DFT results

At the DFT (r2SCAN) level, YSc4Rh2 (P21/m) shows a cell volume (Z = 2) of 306.9 Å³.
At the hybrid DFT (HSE06) level, SrBiNiTaO$_{6}$ (Pc) shows a unit cell volume of 255.4 Å³ and a number of formula units Z of 2.
At the DFT (PBEsol) level, Ba$_{4}$Sr$_{3}$MgSi$_{4}$ (Pm) shows a volume of the unit cell of 390.8 Å³ and a number of formula units Z of 1.
According to DFT (r2SCAN), LiCuAg$_{2}$Cl$_{4}$ (I$\bar{4}$2m) has a volume of the unit cell of 365.6 Å³, a number of formula units Z of 2 and a volume per atom of 22.85 Å³.
According to DFT (PBEsol), LiV2O5 (Pmmn) has a cell volume V (16 atoms) of 182.8 Å³.
At the DFT (r2SCAN) level, potassium yttrium tetrafluoride (KYF$_{4}$) (P4/mmm) shows a unit cell volume (6 atoms) of 90.84 Å³.
At the HSEsol level, YTiNb2Ge2 (P4mm) shows a cell volume V (6 atoms) of 111.5 Å³ and a volume per atom of 18.58 Å³.
At the PET-MAD-S 1.6 (machine-learned potential) level, Rh$_{3}$Cd (P6$_{3}$/mmc) shows a cell volume V (8 atoms) of 120.2 Å³.
According to hybrid DFT (HSE06), TiWMo2Si8 (Pmmm) has a unit-cell volume of 161.0 Å³ and a number of atoms in the cell of 12.
According to DFT (r2SCAN), LiRu2Ge2 (Amm2) has a cell volume (10 atoms) of 151.1 Å³.
At the DFT (r2SCAN) level, KLiPt$_{4}$Al$_{8}$ (R$\bar{3}$m) shows a unit-cell volume (hexagonal axes) of 770.7 Å³ and a number of formula units Z of 3.
At the HSE06+D3 level, GeF4 (I-43m) (remark: doubtful: two programs disagree under rev-vdW-DF2) shows a unit cell volume of 164.2 Å³, a number of atoms in the cell of 10 and a volume per atom of 16.42 Å³.